[r²SCAN+rVV10] LiSiN [Cmcm, no. 63]: unit-cell volume (Z = 4) = 128.0 Å³, volume per atom = 10.67 Å³
[PET-OMat-S (machine-learned potential)] PbCdSSe [P6_3mc, no. 186]: cell volume V = 238.6 Å³, number of formula units Z = 2
[r²SCAN+rVV10] Bi2SbTe4 [R-3m, no. 166]: cell volume (hexagonal axes) = 708.5 Å³, number of formula units Z = 3
[GGA-PBEsol] B2 ScCu: unit-cell volume = 33.15 Å³, number of atoms in the cell = 2
[PET-OMat-S (machine-learned potential)] Ta5Cr4Mo [P4/mmm]: cell volume V = 152.8 Å³, number of atoms in the cell = 10
[MACE-MPA-0 (machine-learned potential)] Cd3Hg3S4Te2 [P3m1]: cell volume V (Z = 1) = 359.5 Å³
[GGA-PBEsol] Zr2O [P-3m1]: volume of the unit cell (Z = 1) = 47.15 Å³
[vdW-DF2] ZrPt [Cmcm, no. 63]: unit-cell volume (Z = 4) = 167.0 Å³, volume per atom = 20.88 Å³
[GGA-PBEsol] ScGaAl2N4 [P3m1]: unit cell volume (8 atoms) = 92.81 Å³
[r²SCAN+rVV10] C6H17NO2P2 [P-1, no. 2]: cell volume (Z = 2) = 462.6 Å³, volume per atom = 8.260 Å³
[GGA-PBE] CaC2-type SrC2: unit cell volume = 115.4 Å³, number of formula units Z = 2, volume per atom = 19.24 Å³
[SOGGA] SnPbGe10 [Cm, no. 8]: unit cell volume (24 atoms) = 596.1 Å³
[GGA-PBEsol] TiV2Mn [Immm, no. 71]: volume of the conventional unit cell (8 atoms) = 102.8 Å³
[SevenNet-0+D3(BJ) (machine-learned potential)] ordered Hg0.8Zn0.2S [I-4m2, no. 119]: volume of the conventional unit cell = 492.2 Å³, number of atoms in the cell = 20
[r²SCAN] Sr2TiRuO6 [P4/mmm, no. 123]: volume of the unit cell = 119.5 Å³, number of atoms in the cell = 10
[r²SCAN+rVV10] TlNiF6 [R-3, no. 148]: volume of the conventional unit cell (hexagonal axes) = 298.0 Å³, number of formula units Z = 3, volume per atom = 12.42 Å³